With TPSS, we obtain for TaWCN (P-6m2) a cell volume (8 atoms) of 86.37 Å³. With PET-OMat-S (machine-learned potential), we obtain for Pd2In3 (P-3m1) a unit cell volume (Z = 1) of 104.1 Å³. With r2SCAN, we obtain for MgSc2NbO5N (P1) a cell volume of 115.1 Å³, a number of formula units Z of 1 and a volume per atom of 11.51 Å³. With r2SCAN, we obtain for Nd3Sb5O12 (I-43m) a unit cell volume of 1348 Å³, a number of formula units Z of 4 and a volume per atom of 16.85 Å³.